Calculated properties

Formula	Symmetry	Method	Result
wurtzite magnesia	-	r2SCAN0	volume of the conventional unit cell (Z = 2) 46.24 Å³
monoclinic Y5S6	C2/m	r²SCAN	cell volume 502.2 Å³; number of atoms in the cell 22